| Crystal | Symmetry | Functional | Remark | Static dielectric constant ε_0 |
|---|---|---|---|---|
| CdAl2Te4 | P-42m | DFT (PBEsol) | - | 11.0 |
| Mn3TeO6 (manganese orthotellurate) | R-3 | r²SCAN+U, with HSE06's ε∞ | - | 11.6 |
| Sr4NF5 | Immm | r2SCAN meta-GGA | - | 10.4 |
| ordered ZnSe0.25Te0.75 | I-42m | DFT (PBEsol) | doubtful | 11.4 |
| BeCd2Se2Te | P3m1 | DFT (PBEsol) | doubtful | 10.5 |
| BaHI (barium hydride iodide) | P4/nmm | r²SCAN and r²SCAN+rVV10 | - | 9.1 |
| CuScS2 | C2/m | r2SCAN meta-GGA | - | 17.0 |
| CuGaTeS | I212121 | r2SCAN meta-GGA | - | 12.3 |
| BaC2O5 (barium pyrocarbonate) | Pc | HSE06 hybrid DFT | - | 6.8 |
| AgMg2GaTe4 | I-42m | DFT (PBEsol) | doubtful | 10.2 |
| half-Heusler TiFeTe | - | DFT (PBEsol) | - | 36.9 |
| BaPtWO6 | P312 | DFT (PBEsol) | - | 14.8 |